DFT results

Holes in CaSn(BO3)2 in R-3 was studied in HSE06+SOC, where its Seebeck coefficient at room temperature and a carrier concentration of 1e+18 cm⁻³ equals 763 uV/K, its Seebeck coefficient at room temperature and a carrier concentration of 1e+19 cm⁻³ equals 564 uV/K, its Seebeck coefficient at room temperature and a carrier concentration of 1e+20 cm⁻³ equals 367 uV/K and its Seebeck coefficient at room temperature and a carrier concentration of 1e+21 cm⁻³ equals 177 uV/K. Within r²SCAN, La₃Mg₄Sn₄ in Immm is found to have an intraband plasma frequency of 2.48 eV, a square root of the mean-square Fermi velocity of 3.97 ×10⁵ m/s, a ρ·λ of 34.9 ×10⁻¹⁶ Ω m², a lowest plasma frequency ω_p of 1.51 eV, a maximum Drude plasma frequency of 2.92 eV and a resistivity scaling figure of merit ρλ for the best axis of 24.4 ×10⁻¹⁶ Ω m². Y₂Pt₂Al₃ in C2/m was studied in r²SCAN, where its Y 4d PDOS at E_F (states/eV/Y atom) equals 0.81, its Pt 5d PDOS at E_F (states/eV/Pt atom) equals 0.18 and its Al 3p PDOS at E_F (states/eV/Al atom) equals 0.37. ordered AlAs₀.₇₅Sb₀.₂₅ in R3m (uniaxially strained by -1% along [0001]) was studied in PET-OMat-S (machine-learned potential), where its mean atomic volume equals 25 Å³ per atom. Within PBEsol+DMFT, ZnMoN2 in P63/mmc (+1.5% biaxial strain in the (10-10) plane) is found to have a long-time d-shell moment in the paramagnet (maximum over sites) of 0.018 Bohr magnetons and a max. d-shell μ_inst of 1.656 Bohr magnetons. Sc2MgPd2 in Immm was studied in r²SCAN, where its mean atomic volume equals 19 Å³ per atom. V₄BS₈ in F4̄3m was studied in r²SCAN, where its compression modulus equals 92 GPa. Cs₂Y₂S₃Te in P3m1 was studied in vdW-DF2, where its calculated direct band gap equals 1.571 eV. Within r²SCAN, NaSbV4O12 in P-1 (+3% biaxial strain in the (001) plane) is found to have an electron effective mass m* of 3.03 m_e. Tl₂GeTe₃ in Pnma was studied in r²SCAN, where its heat of formation equals -0.3 eV per atom. Within r2SCAN+rVV10, a-As₂₂Te₄₉S₂₉ (remark: a learned potential made the glass) is found to have a volumetric mass density of 4.69 g/cm^3. Within HSE06+SOC, electrons in PbSO3 in P21/m is found to have a Seebeck coefficient at room temperature and a carrier concentration of 1e+18 cm⁻³ of -552 uV/K, a Seebeck coefficient at room temperature and a carrier concentration of 1e+19 cm⁻³ of -356 uV/K, a Seebeck coefficient at room temperature and a carrier concentration of 1e+20 cm⁻³ of -178 uV/K and a Seebeck coefficient at room temperature and a carrier concentration of 1e+21 cm⁻³ of -81 uV/K. GeSn9 in R3m was studied in PET-OMat-S (machine-learned potential), where its compression modulus equals 36 GPa. Within PET-OMAD-S+D3(BJ) (machine-learned potential), W₂Mo₂S₇Se in P3m1 (+1.5% (0001) biaxial strain) is found to have an E(ε) − E(0) of 6.937 meV atom⁻¹ and an average in-plane stress (σ_xx + σ_yy)/2 (tensile > 0) of 4.321 GPa. Within r2SCAN+rVV10, NbP in P6̄m2 is found to have a mean atomic volume of 16 Å³ per atom. LaRhP(1 1 0) surface in I4₁md (film 4.3 angstroms in thickness) was studied in MS-PBEl, where its WF equals 2.8 eV.